tetragonal ordered Ga0.5Al0.5P in P-4m2; r2SCAN; unit cell volume (4 atoms) 81.67 Å³